| Crystal | Space group | Method | Cell volume (hexagonal axes) [Å³] | Number of atoms in the cell |
|---|---|---|---|---|
| rhombohedral SeTeW | R3m | PBE+D3(BJ) | 198.6 | 9 |